DFT results

monoclinic FeRh15O24 (space group Pc); r²SCAN+U; max. atomic moment: 3.88 Bohr magnetons; net magnetization: 0.00 T; E(lowest non-FM order) − E(FM): -43 meV per magnetic atom
a-La0.4Hf0.33Al0.27O1.665; r²SCAN+rVV10 (remark: a learned potential made the glass); harmonic phonon specific heat at 100 K: 0.150 J g⁻¹ K⁻¹; harmonic phonon specific heat at 150 K: 0.220 J g⁻¹ K⁻¹; harmonic phonon specific heat at 200 K: 0.274 J g⁻¹ K⁻¹; harmonic phonon specific heat at 250 K: 0.313 J g⁻¹ K⁻¹; harmonic phonon specific heat at 300 K: 0.343 J g⁻¹ K⁻¹; harmonic phonon specific heat at 400 K: 0.380 J g⁻¹ K⁻¹
hexagonal Cd5(AsO4)3Cl (space group P63/m); r2SCAN; principal EFG component Vzz at the As site: -2.72 ×10²¹ V/m²; asymmetry parameter η of the As EFG tensor: 0.89; magnitude of CQ(As): 20.5 MHz; highest nuclear quadrupole resonance frequency of arsenic: 11.5 MHz; principal EFG component Vzz at the Cl site: -14.0 ×10²¹ V/m²; asymmetry parameter η of the Cl EFG tensor: 0.00
Si3As2S3 (space group Imm2); r²SCAN+rVV10; modulus of elasticity in shear: 30 GPa; modulus of elasticity: 73 GPa
bct tin (space group I4/mmm); r2SCAN; ρ × λ (worst axis): 6.72 ×10⁻¹⁶ Ω m²
La3IrGe2 (space group Pnma), (201) surface; r2SCAN; work function: 3.15 eV
tetragonal YV2Ru2 (space group I4/mmm); r2SCAN; orbital-resolved DOS at EF for Y 4d (eV⁻¹ per Y atom): 0.61; orbital-resolved DOS at EF for V 3d (eV⁻¹ per V atom): 0.92; orbital-resolved DOS at EF for Ru 4d (eV⁻¹ per Ru atom): 0.33
trigonal SrErInCl6 (space group P-31c); r²SCAN+rVV10; average electron effective mass: 1.70 mₑ